Calculations on ScLa3Se4 (Cmmm) with r2SCAN+rVV10 yield a unit cell volume (Z = 2) of 418.4 Å³.
Calculations on TaCrN2 (R3m) with r2SCAN yield a unit cell volume (hexagonal axes) of 118.1 Å³ and a number of atoms in the cell of 12.